r2SCAN+rVV10 gives TiNF (space group Pmmn) a mean phonon frequency (Ti) of 276 cm-1, a mean phonon frequency (N) of 557 cm-1 and a mean phonon frequency (F) of 292 cm-1.

r2SCAN+rVV10 predicts that lanthanum silver tin selenide (LaAgSnSe3) (space group P2_1/m) has a mean phonon frequency (Ag) of 83 cm-1, a mean phonon frequency (La) of 102 cm-1, a mean phonon frequency (Sn) of 81 cm-1 and a mean phonon frequency (Se) of 121 cm-1.

r2SCAN+U gives yttrium chromium tungsten oxide (YCrW2O8) (space group P2/c) a mean phonon frequency (Y) of 191 cm-1, a mean phonon frequency (Cr) of 271 cm-1, a mean phonon frequency (W) of 187 cm-1 and a mean phonon frequency (O) of 454 cm-1.

r2SCAN gives stannite-type CCoTS a mean phonon frequency (Cu) of 120 cm-1, a mean phonon frequency (Co) of 175 cm-1, a mean phonon frequency (Sn) of 138 cm-1 and a mean phonon frequency (S) of 269 cm-1.

r2SCAN predicts that strontium sulfate (SrSO4) (space group P2_1/c) has a mean phonon frequency (Sr) of 130 cm-1, a mean phonon frequency (S) of 688 cm-1 and a mean phonon frequency (O) of 504 cm-1.

r2SCAN gives intermetallic U2OsAl3 (space group P6_3/mmc) a mean phonon frequency (U) of 87 cm-1, a mean phonon frequency (Os) of 109 cm-1 and a mean phonon frequency (Al) of 283 cm-1.

r2SCAN+rVV10 gives Cs2PdH4 (space group P42/mnm) a mean phonon frequency (Cs) of 53 cm-1, a mean phonon frequency (Pd) of 106 cm-1 and a mean phonon frequency (H) of 997 cm-1.

r2SCAN predicts that barium niobium oxide (Ba3Nb16O23) (space group Cmmm) has a mean phonon frequency (Ba) of 96 cm-1, a mean phonon frequency (Nb) of 219 cm-1 and a mean phonon frequency (O) of 427 cm-1.

r2SCAN gives RuSnSbO6 (space group P4_2nm) a mean phonon frequency (Sn) of 211 cm-1, a mean phonon frequency (Ru) of 258 cm-1, a mean phonon frequency (Sb) of 233 cm-1 and a mean phonon frequency (O) of 471 cm-1.

r2SCAN predicts that cubic zirconium tungstate (space group P2_13) has a mean phonon frequency (Zr) of 225 cm-1, a mean phonon frequency (W) of 204 cm-1 and a mean phonon frequency (O) of 442 cm-1.

r2SCAN predicts that wurtzite BeS (space group P63mc) has a mean phonon frequency (Be) of 509 cm-1 and a mean phonon frequency (S) of 298 cm-1.

r2SCAN gives hexagonal Laves phase Mg2Ca a mean phonon frequency (Ca) of 130 cm-1 and a mean phonon frequency (Mg) of 173 cm-1.

r2SCAN gives CaBaSbF7 (space group P2_1/c) a mean phonon frequency (Ba) of 92 cm-1, a mean phonon frequency (Ca) of 222 cm-1, a mean phonon frequency (Sb) of 158 cm-1 and a mean phonon frequency (F) of 241 cm-1.

r2SCAN predicts that palladseite (Pd17Se15) has a mean phonon frequency (Pd) of 126 cm-1 and a mean phonon frequency (Se) of 172 cm-1.

r2SCAN gives indium chromium sulfide (In2CrS4) (space group Imma) a mean phonon frequency (In) of 117 cm-1, a mean phonon frequency (Cr) of 178 cm-1 and a mean phonon frequency (S) of 235 cm-1.

r2SCAN+rVV10 gives HgCdTe2 (space group R3m) a mean phonon frequency (Hg) of 58 cm-1, a mean phonon frequency (Cd) of 94 cm-1 and a mean phonon frequency (Te) of 108 cm-1.